Simulation summary

formula, space group, case, method, result
ZnSi2P3, Imm2, -, r2SCAN meta-GGA, DOS at the Fermi level 0.17 per eV per atom
zircon-type ytterbium orthoarsenate, -, at T = 300 K, r2SCAN meta-GGA, ω at 50% κph accumulation (100 nm grains) 80 cm^-1; ω at 90% κph accumulation (100 nm grains) 224 cm^-1